1. Ru2RhCoAl4 (space group #160), copper substitutional on ruthenium (Cu(Ru)) (8-fold site), 1 in every 8 substituted: SevenNet-l3i5 (machine-learned potential) substitution energy 0.68 eV